Computed values

Task: estimate the DFT (r2SCAN) result for Sc2Pd4Sn3 in P-3m1 (remark: metallic, and in good metals electrons carry most of the heat).
Answer: Pugh's ductility index (B/G) 6.45, longitudinal sound velocity 4.03 km s⁻¹, shear-wave speed c_s 1.44 km s⁻¹, v_m 1.64 km s⁻¹, T_Debye 185 K and κ_ph,min 0.55 W m⁻¹ K⁻¹

Task: estimate the DFT (r2SCAN) result for BaHfZn4 in P6/mmm (remark: metallic, and in good metals electrons carry most of the heat).
Answer: Pugh's ductility index (B/G) 1.90, longitudinal sound velocity 3.82 km s⁻¹, shear-wave speed c_s 2.12 km s⁻¹, v_m 2.37 km s⁻¹, T_Debye 252 K and κ_ph,min 0.57 W m⁻¹ K⁻¹

Q: What does DFT (r2SCAN) give for LaHf2Ni9 in R-3m (remark: metallic, and in good metals electrons carry most of the heat)?
A: The Pugh's ductility index (B/G) is 2.49, the longitudinal sound velocity is 5.02 km s⁻¹, the shear-wave speed c_s is 2.57 km s⁻¹, the v_m is 2.88 km s⁻¹, the T_Debye is 359 K and the κ_ph,min is 0.99 W m⁻¹ K⁻¹.

Task: estimate the DFT (r2SCAN) result for AuP in Imma.
Answer: Pugh's ductility index (B/G) 2.09, longitudinal sound velocity 3.11 km s⁻¹, shear-wave speed c_s 1.68 km s⁻¹, v_m 1.87 km s⁻¹, T_Debye 197 K and κ_ph,min 0.45 W m⁻¹ K⁻¹

Q: What does r2SCAN+rVV10 give for C12H14Cl4CuF2N2 in P21/c?
A: The Pugh's ductility index (B/G) is 2.10, the longitudinal sound velocity is 3.45 km s⁻¹, the shear-wave speed c_s is 1.86 km s⁻¹, the v_m is 2.08 km s⁻¹, the T_Debye is 280 K and the κ_ph,min is 0.81 W m⁻¹ K⁻¹.

Task: estimate the DFT (r2SCAN) result for Ta5Au in Cmmm (remark: metallic, and in good metals electrons carry most of the heat).
Answer: Pugh's ductility index (B/G) 3.43, longitudinal sound velocity 4.12 km s⁻¹, shear-wave speed c_s 1.89 km s⁻¹, v_m 2.13 km s⁻¹, T_Debye 242 K and κ_ph,min 0.64 W m⁻¹ K⁻¹

Q: What does DFT (r2SCAN) give for Zr4PdPt3 in Pm (remark: metallic, and in good metals electrons carry most of the heat)?
A: The Pugh's ductility index (B/G) is 3.64, the longitudinal sound velocity is 4.49 km s⁻¹, the shear-wave speed c_s is 2.01 km s⁻¹, the v_m is 2.27 km s⁻¹, the T_Debye is 253 K and the κ_ph,min is 0.66 W m⁻¹ K⁻¹.

Task: estimate the DFT (r2SCAN) result for LaNiAgSn2 in P4/nmm (remark: metallic, and in good metals electrons carry most of the heat).
Answer: Pugh's ductility index (B/G) 2.29, longitudinal sound velocity 4.15 km s⁻¹, shear-wave speed c_s 2.18 km s⁻¹, v_m 2.44 km s⁻¹, T_Debye 259 K and κ_ph,min 0.60 W m⁻¹ K⁻¹

Task: estimate the r2SCAN+rVV10 result for GaSiAsS in P3m1.
Answer: Pugh's ductility index (B/G) 1.56, longitudinal sound velocity 4.15 km s⁻¹, shear-wave speed c_s 2.44 km s⁻¹, v_m 2.71 km s⁻¹, T_Debye 286 K and κ_ph,min 0.63 W m⁻¹ K⁻¹

Q: What does DFT (r2SCAN) give for Sr8Zn2Ga in C2/m (remark: metallic, and in good metals electrons carry most of the heat)?
A: The Pugh's ductility index (B/G) is 1.89, the longitudinal sound velocity is 2.95 km s⁻¹, the shear-wave speed c_s is 1.64 km s⁻¹, the v_m is 1.83 km s⁻¹, the T_Debye is 160 K and the κ_ph,min is 0.30 W m⁻¹ K⁻¹.

Task: estimate the DFT (r2SCAN) result for Na2Mg3(SO4)3(OH)2·4H2O in Cmc21.
Answer: Pugh's ductility index (B/G) 0.95, longitudinal sound velocity 4.13 km s⁻¹, shear-wave speed c_s 2.73 km s⁻¹, v_m 2.99 km s⁻¹, T_Debye 411 K and κ_ph,min 1.1 W m⁻¹ K⁻¹

Q: What does DFT (r2SCAN) give for Cu3NbSe2S2 in Cmm2?
A: The Pugh's ductility index (B/G) is 1.55, the longitudinal sound velocity is 3.97 km s⁻¹, the shear-wave speed c_s is 2.34 km s⁻¹, the v_m is 2.59 km s⁻¹, the T_Debye is 277 K and the κ_ph,min is 0.62 W m⁻¹ K⁻¹.